Hf₂AuIn in I4/mmm by DFT-PBEsol -> volume of the unit cell 155.9 Å³, number of formula units Z 2
Ti3CN in R-3 by DFT-PBEsol -> volume of the unit cell (hexagonal axes, Z = 6) 339.1 Å³
In₃AlAs₂P₂ in Cmm2 by mBEEF -> volume of the unit cell (16 atoms) 409.0 Å³
Ba₂Pd₃O₈ in R-3m by DFT-r2SCAN -> volume of the unit cell (hexagonal axes) 594.0 Å³, number of formula units Z 3